| Compound | Symmetry | Method | net magnetic moment μ [μB/atom] |
|---|---|---|---|
| Pt11Ge6 | C222 | DFT (r2SCAN) | 0.0 |